Calculated properties

[r2SCAN] RbGe3TaO9 (P-6c2): pressure derivative of the band gap = 60.5 meV/GPa, calculated hydrostatic deformation potential of the gap (dE_g/dlnV) = -4.25 eV, calculated direct-gap volume deformation potential aV = -4.65 eV, bulk modulus = 70.3 GPa
[r2SCAN] tetragonal LiP7 (I4_1/acd): pressure derivative of the band gap = -68.0 meV/GPa, calculated hydrostatic deformation potential of the gap (dE_g/dlnV) = 1.46 eV, calculated direct-gap volume deformation potential aV = 1.44 eV, bulk modulus = 21.5 GPa
[r2SCAN+rVV10] triclinic TiF4 (P-1): pressure derivative of the band gap = -23.9 meV/GPa, calculated hydrostatic deformation potential of the gap (dE_g/dlnV) = 0.43 eV, calculated direct-gap volume deformation potential aV = 0.56 eV, bulk modulus = 17.9 GPa
[r2SCAN+U] Zn2MnNbO6 (P1): pressure derivative of the band gap = -27.2 meV/GPa, calculated hydrostatic deformation potential of the gap (dE_g/dlnV) = 4.33 eV, calculated direct-gap volume deformation potential aV = 4.41 eV, d ln μ/d ln V of the magnetic moment μ = 0.29, bulk modulus = 159 GPa
[r2SCAN+rVV10] triclinic C15H12ClN3O (P-1): pressure derivative of the band gap = -75.1 meV/GPa, calculated hydrostatic deformation potential of the gap (dE_g/dlnV) = 0.94 eV, calculated direct-gap volume deformation potential aV = 0.95 eV, bulk modulus = 12.5 GPa
[r2SCAN] CaAg2PdF6 (C2/m): pressure derivative of the band gap = -58.8 meV/GPa, calculated hydrostatic deformation potential of the gap (dE_g/dlnV) = 3.02 eV, calculated direct-gap volume deformation potential aV = 3.02 eV, bulk modulus = 51.3 GPa
[r2SCAN] ZnSc2(SeO3)4 (Pc): pressure derivative of the band gap = -6.5 meV/GPa, calculated hydrostatic deformation potential of the gap (dE_g/dlnV) = 0.26 eV, calculated direct-gap volume deformation potential aV = -0.03 eV, bulk modulus = 39.8 GPa
[r2SCAN+rVV10] monoclinic K2GeSe4 (P2_1/c): pressure derivative of the band gap = -27.8 meV/GPa, calculated hydrostatic deformation potential of the gap (dE_g/dlnV) = 0.51 eV, calculated direct-gap volume deformation potential aV = 0.75 eV, bulk modulus = 18.5 GPa
[r2SCAN] tetragonal K2MgB4N4H20 (I4_1/a): pressure derivative of the band gap = 102 meV/GPa, calculated hydrostatic deformation potential of the gap (dE_g/dlnV) = -1.46 eV, calculated direct-gap volume deformation potential aV = -1.60 eV, bulk modulus = 14.4 GPa
[r2SCAN] monoclinic Ge5Si11 (Cm): pressure derivative of the band gap = -18.4 meV/GPa, calculated hydrostatic deformation potential of the gap (dE_g/dlnV) = 1.64 eV, calculated direct-gap volume deformation potential aV = 1.51 eV, bulk modulus = 89.2 GPa
[r2SCAN] orthorhombic Mg2WO5 (Cmcm): pressure derivative of the band gap = -5.2 meV/GPa, calculated hydrostatic deformation potential of the gap (dE_g/dlnV) = 0.64 eV, calculated direct-gap volume deformation potential aV = -0.09 eV, bulk modulus = 125 GPa
[r2SCAN] cubic Na2LiAlH6 (Fm-3m): pressure derivative of the band gap = 97.9 meV/GPa, calculated hydrostatic deformation potential of the gap (dE_g/dlnV) = -3.62 eV, calculated direct-gap volume deformation potential aV = -0.12 eV, bulk modulus = 37.0 GPa
[r2SCAN] monoclinic CaIn2F6 (C2/c): pressure derivative of the band gap = 23.9 meV/GPa, calculated hydrostatic deformation potential of the gap (dE_g/dlnV) = -1.64 eV, calculated direct-gap volume deformation potential aV = -1.96 eV, bulk modulus = 68.5 GPa
[r2SCAN+U] tetragonal CeNbO4: pressure derivative of the band gap = -51.2 meV/GPa, calculated hydrostatic deformation potential of the gap (dE_g/dlnV) = 6.09 eV, calculated direct-gap volume deformation potential aV = 5.21 eV, d ln μ/d ln V of the magnetic moment μ = 0.04, bulk modulus = 119 GPa
[r2SCAN] triclinic Na2Pd(SeO4)2 (P-1): pressure derivative of the band gap = -6.5 meV/GPa, calculated hydrostatic deformation potential of the gap (dE_g/dlnV) = 0.19 eV, calculated direct-gap volume deformation potential aV = 0.19 eV, bulk modulus = 29.3 GPa
[r2SCAN] tetragonal Hf3Pt4Bi2Sb2 (I-42m): pressure derivative of the band gap = 26.6 meV/GPa, calculated hydrostatic deformation potential of the gap (dE_g/dlnV) = -3.20 eV, calculated direct-gap volume deformation potential aV = -5.12 eV, bulk modulus = 120 GPa
[r2SCAN+rVV10] rhombohedral SrLaSbTe (R3m): pressure derivative of the band gap = -60.9 meV/GPa, calculated hydrostatic deformation potential of the gap (dE_g/dlnV) = 2.68 eV, calculated direct-gap volume deformation potential aV = 2.33 eV, bulk modulus = 44.0 GPa
[r2SCAN] tetragonal Ba3Dy2O5Cl2 (I4/mmm) (remark: 4f levels left out): pressure derivative of the band gap = -18.8 meV/GPa, calculated hydrostatic deformation potential of the gap (dE_g/dlnV) = 1.33 eV, calculated direct-gap volume deformation potential aV = 1.27 eV, bulk modulus = 70.5 GPa
[r2SCAN+U] Mn2Sc2O7 (Fd-3m): pressure derivative of the band gap = 22.5 meV/GPa, calculated hydrostatic deformation potential of the gap (dE_g/dlnV) = -5.07 eV, calculated direct-gap volume deformation potential aV = -5.50 eV, d ln μ/d ln V of the magnetic moment μ = 0.49, bulk modulus = 226 GPa
[r2SCAN] orthorhombic BaSi6N8 (Imm2): pressure derivative of the band gap = 1.9 meV/GPa, calculated hydrostatic deformation potential of the gap (dE_g/dlnV) = -0.33 eV, bulk modulus = 171 GPa
[r2SCAN+rVV10] monoclinic C6H9KO8 (P2_1): pressure derivative of the band gap = -32.8 meV/GPa, calculated hydrostatic deformation potential of the gap (dE_g/dlnV) = 1.00 eV, calculated direct-gap volume deformation potential aV = 0.73 eV, bulk modulus = 30.5 GPa
[r2SCAN] tetragonal DyAgSe2 (I4_1md) (remark: 4f levels left out): pressure derivative of the band gap = 4.7 meV/GPa, calculated hydrostatic deformation potential of the gap (dE_g/dlnV) = -0.25 eV, bulk modulus = 53.7 GPa
[r2SCAN+rVV10] triclinic C14H12CdN8S2 (P-1): pressure derivative of the band gap = 18.3 meV/GPa, calculated hydrostatic deformation potential of the gap (dE_g/dlnV) = -0.28 eV, calculated direct-gap volume deformation potential aV = -0.38 eV, bulk modulus = 15.5 GPa
[r2SCAN] AgAsO3 (R-3): pressure derivative of the band gap = 20.2 meV/GPa, calculated hydrostatic deformation potential of the gap (dE_g/dlnV) = -2.50 eV, calculated direct-gap volume deformation potential aV = -2.51 eV, bulk modulus = 124 GPa
[r2SCAN+rVV10] rhombohedral MoTeSe (R3m): pressure derivative of the band gap = -85.6 meV/GPa, calculated hydrostatic deformation potential of the gap (dE_g/dlnV) = 3.10 eV, calculated direct-gap volume deformation potential aV = -1.02 eV, bulk modulus = 36.2 GPa
[r2SCAN+U] monoclinic PrVO3 (P2_1/c) (remark: 4f levels left out; 4f moments left out): pressure derivative of the band gap = -8.5 meV/GPa, calculated hydrostatic deformation potential of the gap (dE_g/dlnV) = 1.55 eV, calculated direct-gap volume deformation potential aV = 1.44 eV, d ln μ/d ln V of the magnetic moment μ = 0.28, bulk modulus = 182 GPa
[r2SCAN+U] rhombohedral ZnCoFe4O8 (R3m): pressure derivative of the band gap = -16.9 meV/GPa, calculated hydrostatic deformation potential of the gap (dE_g/dlnV) = 3.14 eV, calculated direct-gap volume deformation potential aV = 1.32 eV, d ln μ/d ln V of the magnetic moment μ = 0.14, bulk modulus = 186 GPa
[r2SCAN] hexagonal Zn2Sn3O8 (P6_3mc): pressure derivative of the band gap = 31.2 meV/GPa, calculated hydrostatic deformation potential of the gap (dE_g/dlnV) = -4.06 eV, calculated direct-gap volume deformation potential aV = -4.02 eV, bulk modulus = 130 GPa
[r2SCAN+rVV10] orthorhombic YSbTe (Pnma): pressure derivative of the band gap = -29.0 meV/GPa, calculated hydrostatic deformation potential of the gap (dE_g/dlnV) = 1.88 eV, calculated direct-gap volume deformation potential aV = 1.34 eV, bulk modulus = 64.7 GPa
[r2SCAN+U] tetragonal Fe2CrO4 (P4_1): pressure derivative of the band gap = 1.5 meV/GPa, calculated hydrostatic deformation potential of the gap (dE_g/dlnV) = -0.30 eV, calculated direct-gap volume deformation potential aV = 0.61 eV, d ln μ/d ln V of the magnetic moment μ = 0.22, bulk modulus = 197 GPa
[r2SCAN] Cu2B2Se3S (C2): pressure derivative of the band gap = -19.5 meV/GPa, calculated hydrostatic deformation potential of the gap (dE_g/dlnV) = 2.01 eV, calculated direct-gap volume deformation potential aV = 2.01 eV, bulk modulus = 103 GPa
[r2SCAN+rVV10] monoclinic C14H14Br2N4Pb (P2/c): pressure derivative of the band gap = -204 meV/GPa, calculated hydrostatic deformation potential of the gap (dE_g/dlnV) = 1.82 eV, calculated direct-gap volume deformation potential aV = 1.95 eV, bulk modulus = 8.9 GPa